Simulation summary

At the r²SCAN+D3(BJ) level, AgH2N (P-421m) shows a theoretical band gap of 0.32 eV.
According to r²SCAN0, EuVO4 (I41/amd) has a theoretical band gap of 4.93 eV.
According to HSE06 hybrid DFT, tetragonal CaCuSF (P4/nmm) has a theoretical band gap of 2.90 eV.
According to HSE06 hybrid DFT, RbKMgCl4 (I4mm) has a theoretical band gap of 6.36 eV.